Simulation summary

r²SCAN gives a neutral N vacancy in Li6SrHf2Zr2N8 (space group R-3m) a vacancy-induced change in total magnetic moment of 0.00 μB.